According to DFT (r2SCAN), Bi3Cu4Ni4Sb (#225) has a magnetic moment per atom of 0.00 μB/atom. At the OFR2 level, Zr2IrCo (R-3m) (on the lattice of Ti2IrCo) shows a magnetic moment per atom of 0.00 μB/atom. According to DFT (r2SCAN), FeMg3Rh4 (#47) has a magnetic moment per atom of 0.00 μB/atom. At the DFT (r2SCAN) level, Cd3KNaO6Pb (#151) shows a magnetic moment per atom of 0.00 μB/atom.